Simulation summary

Within r²SCAN, NaTbP₂S₆ [P1̄] is found to have a one-dimensional r.m.s. amplitude of vibration of sodium atoms at 0 K of 0.089 Å, a one-dimensional r.m.s. amplitude of vibration of terbium atoms at 0 K of 0.038 Å, a one-dimensional r.m.s. amplitude of vibration of phosphorus atoms at 0 K of 0.047 Å and a one-dimensional r.m.s. amplitude of vibration of sulfur atoms at 0 K of 0.057 Å. Within r²SCAN, Rh2O3(III)-type indium oxide is found to have a one-dimensional r.m.s. amplitude of vibration of indium atoms at 0 K of 0.032 Å and a one-dimensional r.m.s. amplitude of vibration of oxygen atoms at 0 K of 0.054 Å. Sr2AlO3F [P4/nmm] was studied in r²SCAN, where its one-dimensional r.m.s. amplitude of vibration of strontium atoms at 0 K equals 0.037 Å, its one-dimensional r.m.s. amplitude of vibration of aluminum atoms at 0 K equals 0.042 Å, its one-dimensional r.m.s. amplitude of vibration of oxygen atoms at 0 K equals 0.054 Å and its one-dimensional r.m.s. amplitude of vibration of fluorine atoms at 0 K equals 0.070 Å. chromium aluminum carbide [R3̄m] was studied in r²SCAN, where its one-dimensional r.m.s. amplitude of vibration of chromium atoms at 0 K equals 0.038 Å, its one-dimensional r.m.s. amplitude of vibration of aluminum atoms at 0 K equals 0.053 Å and its one-dimensional r.m.s. amplitude of vibration of carbon atoms at 0 K equals 0.051 Å. Within r2SCAN+rVV10, pilsenite (Bi₄Te₃) is found to have a one-dimensional r.m.s. amplitude of vibration of bismuth atoms at 0 K of 0.038 Å and a one-dimensional r.m.s. amplitude of vibration of tellurium atoms at 0 K of 0.041 Å. CaZnO₂ [Pna2₁] was studied in r²SCAN, where its one-dimensional r.m.s. amplitude of vibration of calcium atoms at 0 K equals 0.052 Å, its one-dimensional r.m.s. amplitude of vibration of zinc atoms at 0 K equals 0.044 Å and its one-dimensional r.m.s. amplitude of vibration of oxygen atoms at 0 K equals 0.060 Å. Na₂Mg₂AsP [P4mm] was studied in r²SCAN, where its one-dimensional r.m.s. amplitude of vibration of sodium atoms at 0 K equals 0.083 Å, its one-dimensional r.m.s. amplitude of vibration of magnesium atoms at 0 K equals 0.057 Å, its one-dimensional r.m.s. amplitude of vibration of arsenic atoms at 0 K equals 0.044 Å and its one-dimensional r.m.s. amplitude of vibration of phosphorus atoms at 0 K equals 0.054 Å. Within r2SCAN+rVV10, MnTa₂S₆ [C2/m] is found to have a one-dimensional r.m.s. amplitude of vibration of manganese atoms at 0 K of 0.046 Å, a one-dimensional r.m.s. amplitude of vibration of tantalum atoms at 0 K of 0.031 Å and a one-dimensional r.m.s. amplitude of vibration of sulfur atoms at 0 K of 0.048 Å. Ba5(BO3)3F [Pnma] was studied in r²SCAN, where its one-dimensional r.m.s. amplitude of vibration of barium atoms at 0 K equals 0.038 Å, its one-dimensional r.m.s. amplitude of vibration of boron atoms at 0 K equals 0.055 Å, its one-dimensional r.m.s. amplitude of vibration of oxygen atoms at 0 K equals 0.066 Å and its one-dimensional r.m.s. amplitude of vibration of fluorine atoms at 0 K equals 0.074 Å. LaMoO₄ [C2/c] was studied in r2SCAN+U, where its one-dimensional r.m.s. amplitude of vibration of lanthanum atoms at 0 K equals 0.033 Å, its one-dimensional r.m.s. amplitude of vibration of molybdenum atoms at 0 K equals 0.033 Å and its one-dimensional r.m.s. amplitude of vibration of oxygen atoms at 0 K equals 0.059 Å. LiSr₂NH₂ [Pnma] was studied in r²SCAN, where its one-dimensional r.m.s. amplitude of vibration of lithium atoms at 0 K equals 0.090 Å, its one-dimensional r.m.s. amplitude of vibration of strontium atoms at 0 K equals 0.043 Å, its one-dimensional r.m.s. amplitude of vibration of nitrogen atoms at 0 K equals 0.064 Å and its one-dimensional r.m.s. amplitude of vibration of hydrogen atoms at 0 K equals 0.162 Å. NaSr2AlP3 [C2/m] was studied in r²SCAN, where its one-dimensional r.m.s. amplitude of vibration of sodium atoms at 0 K equals 0.077 Å, its one-dimensional r.m.s. amplitude of vibration of strontium atoms at 0 K equals 0.045 Å, its one-dimensional r.m.s. amplitude of vibration of aluminum atoms at 0 K equals 0.052 Å and its one-dimensional r.m.s. amplitude of vibration of phosphorus atoms at 0 K equals 0.054 Å.